crystal  symmetry  functional  result
C2H10N2Nd2O16S4  P-1  r²SCAN and r²SCAN+rVV10  electronic permittivity 2.69; ionic permittivity 4.34; refractive index 1.64; birefringence 0.066; reflectance below the gap 0.059; electronic polarisability 31.7 Å³ per formula unit
NbOBr2  C2  HSE06  electronic permittivity 5.18; refractive index 2.28; birefringence 0.563; reflectance below the gap 0.152; electronic polarisability 12.7 Å³ per formula unit